Calculations on Sr2NiPt4Ge3 (space group P-4m2) with DFT-r2SCAN yield an electric field gradient V_zz at Sr of 0.79 ×10²¹ V/m², a strontium electric field gradient (EFG) asymmetry parameter of 0.63, a size of the Sr NMR quadrupolar coupling C_Q of 5.85 MHz, a highest ν_NQR(Sr) of 0.943 MHz, an electric field gradient V_zz at Ni of 1.88 ×10²¹ V/m² and a nickel electric field gradient (EFG) asymmetry parameter of 0.74.
Calculations on Ti4SiN2S (space group P-6m2) with DFT-r2SCAN yield an electric field gradient V_zz at Si of -7.70 ×10²¹ V/m², a silicon electric field gradient (EFG) asymmetry parameter of 0.00, an electric field gradient V_zz at N of 0.04 ×10²¹ V/m², an electric field gradient V_zz at S of 3.48 ×10²¹ V/m², a sulfur electric field gradient (EFG) asymmetry parameter of 0.00 and a size of the S NMR quadrupolar coupling C_Q of 5.85 MHz.